First-principles data

r²SCAN predicts that the In 3d photoelectron line of ZrAl3-type InPd₃ [I4/mmm] (reference: indium, in space group 139) has a binding energy with respect to E_F of 443.61 eV, a BE shift of -0.29 eV, an initial-state term of the binding energy shift ΔE_B of -0.55 eV and a final-state contribution to the CLS of 0.26 eV.
r²SCAN gives the W 4f core level of D019 WCo3 [P63/mmc] (reference: tungsten, in space group 229) a binding energy with respect to E_F of 31.36 eV, a BE shift of -0.04 eV, an initial-state term of the binding energy shift ΔE_B of 0.09 eV and a final-state contribution to the CLS of -0.13 eV.
r²SCAN gives the Zr 3d core level of Mn5Si3-type Zr5Si3 [P63/mcm] (reference: zirconium, in space group 194) a binding energy with respect to E_F of 178.75 eV, a BE shift of -0.05 eV, an initial-state term of the binding energy shift ΔE_B of -0.17 eV and a final-state contribution to the CLS of 0.11 eV.
r²SCAN gives the Hf 4f photoelectron line of TiHf₃N₄ [Pm3̄m] (reference: hafnium, in space group 194) a binding energy with respect to E_F of 14.97 eV, a BE shift of 0.77 eV, an initial-state term of the binding energy shift ΔE_B of 0.58 eV and a final-state contribution to the CLS of 0.19 eV.
r²SCAN gives the Sn 3d photoelectron line of SnAg₂Se₃ [Imm2] (reference: white tin, in space group 141) a binding energy with respect to E_F of 486.13 eV, a BE shift of 1.23 eV, an initial-state term of the binding energy shift ΔE_B of 0.85 eV and a final-state contribution to the CLS of 0.38 eV.
r²SCAN predicts that the Pt 4f core level of L12 MnPt3 [Pm-3m] (reference: platinum, in space group 225) has a binding energy with respect to E_F of 71.34 eV, a BE shift of 0.27 eV, an initial-state term of the binding energy shift ΔE_B of -0.05 eV and a final-state contribution to the CLS of 0.33 eV.
r2SCAN+U gives the Ba 3d5/2 photoelectron line of VBaO₃ [Pm3̄m] a binding energy with respect to E_F of 776.98 eV.
r²SCAN gives the Ni 2p photoelectron line of Al₃Ni₄Sc₂ [Cmce] (reference: NiAl, in space group 221) a binding energy with respect to E_F of 852.66 eV, a BE shift of -0.14 eV, an initial-state term of the binding energy shift ΔE_B of -0.06 eV and a final-state contribution to the CLS of -0.09 eV.
r²SCAN predicts that the Ti 2p photoelectron line of MoTiN₂ [P4/mmm] (reference: titanium, in space group 194) has a binding energy with respect to E_F of 454.81 eV, a BE shift of 1.01 eV, an initial-state term of the binding energy shift ΔE_B of 1.26 eV and a final-state contribution to the CLS of -0.25 eV.